{"compound": "antifluorite Mg2C", "system": "-1.5% biaxial strain in the (001) plane", "method": "r²SCAN", "static dielectric constant": 14.3}
{"compound": "AcAs", "space_group": "Fm-3m", "method": "r2SCAN+rVV10", "bulk modulus [GPa]": 66}
{"compound": "RbVF4", "space_group": "Cmmm", "method": "r2SCAN+U", "largest spin moment within a sphere [μB]": 1.50}
{"compound": "AcSAt", "space_group": "R-3m", "method": "r2SCAN with spin–orbit coupling", "valence spin splitting [meV]": 0.00, "valence spin splitting coefficient α [eV Å]": 0.00, "conduction spin splitting [meV]": 0.00, "conduction spin splitting coefficient α [eV Å]": 0.00}
{"compound": "PaUO5", "space_group": "C2/c", "method": "r2SCAN shifted to the HSE06 gap", "onset of direct absorption at 1 per μm [eV]": 3.98, "calculated onset above band gap [eV]": 0.43, "onset of direct absorption at 10 per μm [eV]": 6.06, "direct absorption at 589 nm [per μm]": 0.00, "efficiency of an ideal solar cell 0.5 μm thick by direct absorption [%]": 0.1}
{"compound": "ordered MgSn0.5Si0.5P2", "space_group": "I-4", "system": "neutral point defect V_Sn, Sn-rich", "method": "r²SCAN", "remark": "ends as P on Sn's site beside a vacancy of P", "formation energy [eV]": 2.91}
{"compound": "AuAsOS", "space_group": "P2_1", "system": "point defect S_As, site 2a at 0.03 0.75 0.59, in the growth that favours it most", "method": "r2SCAN with HSE06 band edges", "formation energy with Fermi level in mid gap [eV]": 1.91}
{"compound": "HfPt7Ge2", "space_group": "I4/mmm", "method": "r²SCAN", "permittivity at 633 nm (ε1)": 16, "permittivity at 633 nm (ε2)": 30}